Simulation summary

formula, system, theory, calculated energy gap [eV]
PbAt2, "sheet, two layers, parallel, At over Pb", DFT (LDA), 1.7